DFT results

formula  symmetry  method  result
C4H6CuO5  Pmn21  r2SCAN+rVV10  m*e (∥ layers) 5.3 m0; n-type DOS effective mass 8.5 m0; conduction-band effective DOS at 300 K 6.2e+20 per cm³; energy separation to the next conduction band of the same spin 0.00 eV; separation between the spin-up and spin-down conduction band minima 2.45 eV; valence-band hole effective mass 16 m0
TlCrS2  P21/m  r2SCAN  m*e (∥ layers) 0.41 m0; n-type DOS effective mass 0.58 m0; conduction-band effective DOS at 300 K 1.1e+19 per cm³; energy separation to the next conduction band of the same spin 0.06 eV; valence-band hole effective mass 1.8 m0; effective hole mass in the layer plane 1.4 m0
C4H16In2N2Sb2Se7  C2/c  r2SCAN+rVV10  m*e (∥ layers) 0.78 m0; n-type DOS effective mass 2.7 m0; conduction-band effective DOS at 300 K 1.1e+20 per cm³; energy separation to the next conduction band 0.16 eV; valence-band hole effective mass 2.5 m0; effective hole mass in the layer plane 2.3 m0